Calculated properties

Crystal & Symmetry & Case & Functional & Remark & Result & experiment \\
\hline
MgRuIrO6 & No. 163 & at T = 300 K & r²SCAN & - & cubic anharmonicity of the forces at classical thermal amplitudes as a percentage of the harmonic term 15; percentage contribution of four-phonon processes to the scattering of heat-carrying phonons 2; percentage of κ_lat carried by phonon coherences 2 & - \\
CsCrF3 & I4/mcm & - & r2SCAN+U & - & mean Cr spin magnetic moment including the spin polarization it induces 4 μB & - \\
NaHgCdGaPo4 & I-4 & - & HSE06+D3 & - & formation enthalpy -0.27 eV per atom & - \\
Mg4As2O & No. 139 & - & TPSS & - & formation enthalpy -1.26 eV per atom & - \\
CsAsTeO6 & No. 149 & - & r²SCAN & - & absolute value of the nuclear quadrupole coupling constant of oxygen 7.30 MHz; highest zero-field quadrupole resonance frequency of the O nuclei 1.95 MHz & - \\
Sr2US4 & No. 55 & - & r2SCAN+rVV10 & - & spontaneous magnetization 0.13 T & - \\
Sc2CrHfS6 & R3 & - & r²SCAN & - & 11 component of the elastic stiffness tensor in Voigt notation 127 GPa; 12 component of the elastic stiffness tensor in Voigt notation 59.9 GPa; 13 component of the elastic stiffness tensor in Voigt notation 58.2 GPa; 33 component of the elastic stiffness tensor in Voigt notation 134 GPa; 44 component of the elastic stiffness tensor in Voigt notation 38.9 GPa; 14 component of the elastic stiffness tensor in Voigt notation -2.3 GPa & - \\
KAg3Te2 & C2/m & - & r2SCAN+rVV10 & - & CBM effective mass 0.18 m_0 & - \\
Ti2NbRh & No. 123 & - & r²SCAN & - & absolute value of the nuclear quadrupole coupling constant of niobium 50.9 MHz; highest zero-field quadrupole resonance frequency of the Nb nuclei 8.49 MHz; V_zz at the Rh nucleus -5.79 ×10²¹ V/m²; rhodium electric field gradient (EFG) asymmetry parameter 0.00 & - \\
(0001) Fe2ScF9 surface & No. 164 & terminated by half a layer of F, with Fe beneath, from the bulk band edges & HSE06 & - & surface electron affinity χ 6.62 eV & - \\
Cs3TlCo2Br8 & No. 164 & - & r2SCAN+U+rVV10 & - & atomic volume 38.0 Å^3/atom & - \\
CaMo2O4 & No. 227 & - & r2SCAN+U & - & K/G 5.86; longitudinal wave speed c_L 5.93 km/s; v_t 2.21 km/s; v_m 2.51 km/s; θ_Debye 313 K; minimal lattice thermal conductivity (k_min) 1.0 W m⁻¹ K⁻¹ & - \\
α-quartz germanium(IV) oxide & - & N_i migration, q=+3 & RPA+ on r2SCAN's orbitals & this method missed its lab check & activation energy for migration along [0 0 1] 1.27 eV & - \\
ordered Rb0.5K0.5AlCl4 & No. 148 & - & r2SCAN+rVV10 & - & shortest Al–Cl distance 2.14 Å; shortest K–Cl distance 3.15 Å; shortest Rb–Cl distance 3.45 Å & - \\
RbTlHg2Se4 & No. 23 & - & r2SCAN+rVV10 & - & V_zz at the Se nucleus -35.7 ×10²¹ V/m²; selenium electric field gradient (EFG) asymmetry parameter 0.44 & - \\
Mn3Co4Ga & I4/mmm & j: 0.57, double counting: fixed, bands: r2scan, kelvin: 600 & r2SCAN+DMFT at 600 K with J = 0.57 eV and a fixed double counting & - & change in resistivity ρ on lowering the assumed scattering rate from Γ to Γ/10 6 %; paramagnetic-state power factor at 600 K from dynamical mean-field theory 0.7 μW/(cm K²); electronic contribution to the thermal conductivity of the paramagnetic phase at 600 K (DMFT) 11.8 W m⁻¹ K⁻¹ & - \\
C12H20BPSi & No. 4 & - & r2SCAN+rVV10 shifted to the HSE06 gap & - & static refractive index n(0) 1.73; ion-clamped dielectric constant 2.99; RI at 589 nm 1.76; Δn (long-wavelength limit) 0.167; 589 nm birefringence 0.187; Abbe's number 34 & - \\
Zr2MnFe3 & No. 166 & - & r²SCAN & - & atomic volume 15.1 Å^3/atom & - \\
C2H15MgNO11S & No. 2 & - & r2SCAN+rVV10 & - & effective mass of holes at 5° to the ac-plane normal 27 m_0 & - \\
Sr3GeO5 & No. 130 & point defect Sr_i & HSE06 & further charges may be stable & E(2+/0) - E_VBM 3.21 eV; E_CBM - E(2+/0) 1.42 eV & - \\
Ir(SH)Se & No. 156 & - & r2SCAN+rVV10 & - & atomic volume 16.4 Å^3/atom & - \\
Tl2Te3 (dithallium tritelluride) & No. 15 & - & HSE06 & - & ion-clamped dielectric constant 16.6; optical index n 4.08; optical anisotropy Δn 0.629; sub-gap reflectivity R 0.367; α_e 33.4 Å³ per formula unit & - \\
Ca6AgAuIn4 & No. 139 & - & PET-OMat-S (machine-learned potential) & doubtful: it relaxed to a cell whose proportions differ from the given one's by over 8% & lowest zone-center optical phonon frequency (negative if imaginary) 39.74 1/cm & - \\
LaSi3N5 & No. 19 & valence-band holes & HSE06 + SOC & - & thermopower S with 1e+18 carriers/cm³ at 900 K 774 uV/K; thermopower S with 1e+19 carriers/cm³ at 900 K 576 uV/K; thermopower S with 1e+20 carriers/cm³ at 900 K 378 uV/K; thermopower S with 1e+21 carriers/cm³ at 900 K 183 uV/K & - \\
Ti2ZnGe & P4/mmm & - & PBEsol & - & lowest zone-center optical phonon frequency (negative if imaginary) 159.5 1/cm & - \\
Sr2FeNbO6 (strontium iron niobate) & No. 14 & at T = 300 K & r2SCAN+U & - & median mean free path (MFP) of heat-conducting phonons 3.2 nm; v_median of heat-carrying phonons 2.7 km/s; median heat-carrier lifetime 1.6 ps & - \\
tetragonal BiOCl & P4/nmm & - & HSE06+D3 & - & calculated E_g (direct) 4.191 eV & smallest direct gap = 3.5 eV (298 K, optical absorption) \\
Ca3Al2Ge2 & No. 71 & CB electrons & r2SCAN + SOC & The undoped crystal's own electrons and holes change the coefficient by 10 μV/K or more up to 10²¹ per cm³ at 300 K, up to 10²¹ at 600 K and up to 10²¹ at 900 K, and the second set's often at heavier doping and lower temperature too. Those values, of which some even have their sign reversed, hang on the overlap, and on giving electrons and holes the same relaxation time. r2SCAN can close a real gap. HSE06 gives these bands no gap & maximum power factor divided by relaxation time at 900 K 0.19 ×10¹⁰ W/(m K² s) & - \\
BaMn2Sb2 & I4/mmm & - & r²SCAN & - & current spin polarization P (maximized over direction) 0.00 %; maximal altermagnetic spin-splitting energy 0.00 eV; average altermagnetic spin splitting 0.000 eV & - \\
NaZn4P3 & No. 166 & - & r²SCAN & - & energy offset between the first and second valence bands 0.00 eV & - \\
Tl2TcBr2F4 & No. 12 & - & r2SCAN+rVV10 & - & n(Br 4p) per atom summed over filled states 5.3; normalized first moment of the occupied Br 4p projected density of states about the VBM -2.14 eV; n(F 2p) per atom summed over filled states 5.5; normalized first moment of the occupied F 2p projected density of states about the VBM -4.11 eV & - \\
Cu2MnSnSe2S2 & No. 5 & - & r²SCAN & - & electron effective mass m_e* at 20° from a 0.14 m_0; m_e* along b 0.19 m_0; electron m* at 20° relative to the a–b plane normal 0.21 m_0 & - \\